DFT results

Compound & Symmetry & System & Functional & Remark & Result \\
\hline
Hf3TiO8 & I-42m & interstitial O, in the growth that favours it most & r²SCAN with HSE06 band edges & - & defect formation energy at the valence band maximum (q = +3) -0.10 eV; defect formation energy at the valence band maximum (q = +1) 2.06 eV; defect formation energy at the valence band maximum (q = 0) 2.94 eV; defect formation energy at the valence band maximum (q = -1) 5.51 eV; defect formation energy at the valence band maximum (q = -2) 7.72 eV \\
scandium gallium nitride ScGa$_{7}$N$_{8}$ & Cm & N-site O, 2a position (0.76, 0, 0.65), optimal growth conditions for forming this defect & r²SCAN with HSE06 band edges & - & defect formation energy at the valence band maximum (q = +1) -1.65 eV; defect formation energy at the valence band maximum (q = 0) 1.71 eV; defect formation energy at the valence band maximum (q = -1) 5.89 eV \\
RbZn$_{2}$(HPO$_{4}$)(PO$_{4}$) & P$\bar{1}$ & O-site F, 2i site at (0.43, 0.7, 0.55), under the growth conditions most favorable for the defect & r²SCAN with HSE06 band edges & - & defect formation energy at the valence band maximum (q = +1) -1.84 eV; defect formation energy at the valence band maximum (q = -1) 5.22 eV \\
yttrium copper oxide Y$_{3}$CuO$_{6}$ & P$\bar{1}$ & Cu-on-Y antisite, Wyckoff 2i, x = 0.39, y = 0.47, z = 0.73, at equilibrium with the decomposition phases & r²SCAN with HSE06 band edges & further charges may be stable & defect formation energy at the valence band maximum (q = -1) 2.91 eV \\
gallium aluminum phosphide GaAl$_{2}$P$_{3}$ & Cc & P monovacancy, 4a position (0.37, 0.42, 0.13), optimal growth conditions for forming this defect & r²SCAN with HSE06 band edges & further charges may be stable & defect formation energy at the valence band maximum (q = +3) 1.11 eV; defect formation energy at the valence band maximum (q = +2) 1.53 eV; defect formation energy at the valence band maximum (q = +1) 1.86 eV; defect formation energy at the valence band maximum (q = 0) 3.29 eV; defect formation energy at the valence band maximum (q = -1) 4.82 eV; defect formation energy at the valence band maximum (q = -2) 7.14 eV \\
silver bismuth indium sulfide AgBi$_{2}$InS$_{5}$ & Cmc2$_{1}$ & S-site F, 4a position (0, 0.43, 0.93), optimal growth conditions for forming this defect & r²SCAN with HSE06 band edges & - & defect formation energy at the valence band maximum (q = +1) -0.38 eV; defect formation energy at the valence band maximum (q = 0) 0.96 eV; defect formation energy at the valence band maximum (q = -1) 2.57 eV \\
sodium rhodium zirconium oxide NaRhZrO$_{4}$ & Imma & Zr-site Al, under the most favorable growth conditions for the defect & r²SCAN with HSE06 band edges & further charges may be stable & defect formation energy at the valence band maximum (q = 0) 0.50 eV; defect formation energy at the valence band maximum (q = -1) 1.10 eV \\
magnesium cadmium oxide Mg$_{5}$CdO$_{6}$ & C2/m & Cd-site In, under the most favorable growth conditions for the defect & r²SCAN with HSE06 band edges & further charges may be stable & defect formation energy at the valence band maximum (q = +1) -2.50 eV \\
potassium sodium thorium oxide K$_{3}$NaTh$_{2}$O$_{6}$ & C2/c & O-site F, 8f position, fractional coordinates 0.15, 0.27, 0.65, synthesis conditions most favouring the defect & r²SCAN with HSE06 band edges & further charges may be stable & defect formation energy at the valence band maximum (q = +1) -2.43 eV; defect formation energy at the valence band maximum (q = -1) 8.27 eV \\
Bi$_{4}$Se$_{3}$S$_{3}$ & Pmc2$_{1}$ & Se-on-Bi antisite, 2b (0.5 0.21 0.65), allowed μ$_{i}$ giving the lowest defect E$_{form}$ & r²SCAN+rVV10 with HSE06 band edges & - & defect formation energy at the valence band maximum (q = +1) -0.13 eV; defect formation energy at the valence band maximum (q = 0) 1.00 eV; defect formation energy at the valence band maximum (q = -1) 1.93 eV \\
Sr$_{4}$As$_{2}$O & I4/mmm & O-on-As antisite, under the most favorable growth conditions for the defect & r²SCAN+rVV10 with HSE06 band edges & - & defect formation energy at the valence band maximum (q = 0) 1.85 eV; defect formation energy at the valence band maximum (q = -1) 3.69 eV; defect formation energy at the valence band maximum (q = -2) 6.00 eV \\
Cd5SeS4 & R3m & F on Se's site, in the growth that favours it most & r²SCAN+rVV10 with HSE06 band edges & - & defect formation energy at the valence band maximum (q = +1) -0.40 eV; defect formation energy at the valence band maximum (q = -1) 2.68 eV \\
indium selenide In$_{6}$Se$_{7}$ & P2$_{1}$/m & H interstitial, under the most favorable growth conditions for the defect & r²SCAN+rVV10 with HSE06 band edges & further charges may be stable & defect formation energy at the valence band maximum (q = +1) 1.25 eV \\
β-cesium sulfate & - & Cs-site Ca, 4c site (0.33, 0.25, 0.91), most favorable growth conditions for this defect & r²SCAN with HSE06 band edges & further charges may be stable & defect formation energy at the valence band maximum (q = +1) -2.37 eV; defect formation energy at the valence band maximum (q = 0) 2.85 eV; defect formation energy at the valence band maximum (q = -1) 10.76 eV \\
pseudowollastonite (calcium metasilicate) & C2/c & H interstitial, under the most favorable growth conditions for the defect & r²SCAN with HSE06 band edges & - & defect formation energy at the valence band maximum (q = +1) -2.19 eV; defect formation energy at the valence band maximum (q = 0) 2.99 eV; defect formation energy at the valence band maximum (q = -1) 6.26 eV \\
potassium hafnium hydride K$_{2}$HfH$_{6}$ & P$\bar{6}$2m & H self-interstitial, equilibrated with the crystal's decomposition phases & r²SCAN with HSE06 band edges & - & defect formation energy at the valence band maximum (q = +1) -0.98 eV; defect formation energy at the valence band maximum (q = 0) 2.32 eV; defect formation energy at the valence band maximum (q = -1) 4.73 eV \\
Ca$_{8}$AsP$_{3}$I$_{4}$ & R$\bar{3}$m & P-site C, under the most favorable growth conditions for the defect & r²SCAN+rVV10 with HSE06 band edges & - & defect formation energy at the valence band maximum (q = +1) 1.20 eV; defect formation energy at the valence band maximum (q = 0) 1.57 eV; defect formation energy at the valence band maximum (q = -1) 2.73 eV \\
calcium indium sulfide (CaIn$_{2}$S$_{4}$) & Cccm & Ca-site Pm, under the most favorable growth conditions for the defect & r²SCAN with HSE06 band edges & further charges may be stable & defect formation energy at the valence band maximum (q = +1) -1.81 eV; defect formation energy at the valence band maximum (q = -1) 3.97 eV \\
MgCdTeSe & R3m & Mg-site Al, under the most favorable growth conditions for the defect & r²SCAN+rVV10 with HSE06 band edges & further charges may be stable & defect formation energy at the valence band maximum (q = +1) -0.62 eV; defect formation energy at the valence band maximum (q = -1) 3.17 eV \\
beta-bismuth niobate & - & Bi-site Sn, 2i site at (0.22, 0.17, 0.13), under the growth conditions most favorable for the defect & r²SCAN with HSE06 band edges & - & defect formation energy at the valence band maximum (q = +1) -1.62 eV; defect formation energy at the valence band maximum (q = 0) 1.33 eV; defect formation energy at the valence band maximum (q = -1) 3.41 eV \\
magnesium mercury selenide MgHg$_{3}$Se$_{4}$ & P$\bar{4}$3m & Hg-on-Mg antisite, under the most favorable growth conditions for the defect & r²SCAN+rVV10 with HSE06 band edges & - & defect formation energy at the valence band maximum (q = +2) 0.17 eV; defect formation energy at the valence band maximum (q = 0) -0.07 eV \\
Pt2SnS6 & C2/m & interstitial Sn, in the growth that favours it most & r²SCAN+rVV10 with HSE06 band edges & further charges may be stable & defect formation energy at the valence band maximum (q = +4) 0.21 eV; defect formation energy at the valence band maximum (q = +3) -0.04 eV; defect formation energy at the valence band maximum (q = +2) -0.12 eV \\
chalcopyrite beryllium silicon nitride & - & N monovacancy, under the most favorable growth conditions for the defect & r²SCAN with HSE06 band edges & - & defect formation energy at the valence band maximum (q = +3) -2.75 eV; defect formation energy at the valence band maximum (q = +2) -1.90 eV; defect formation energy at the valence band maximum (q = +1) -1.02 eV; defect formation energy at the valence band maximum (q = 0) 3.62 eV; defect formation energy at the valence band maximum (q = -1) 8.72 eV \\
silver indium gallium telluride Ag$_{2}$InGaTe$_{4}$ & I$\bar{4}$ & Ga-site Si, under the most favorable growth conditions for the defect & r²SCAN+rVV10 with HSE06 band edges & - & defect formation energy at the valence band maximum (q = +1) 0.00 eV; defect formation energy at the valence band maximum (q = 0) 1.13 eV; defect formation energy at the valence band maximum (q = -1) 2.33 eV \\